lithium cesium sulfate in Pnma, #62; DFT (r2SCAN); cell volume V (Z = 4): 451.9 Å³
In2Al3GaP6 in Cm, #8; DFT (PBEsol); unit cell volume: 532.7 Å³; number of atoms in the cell: 24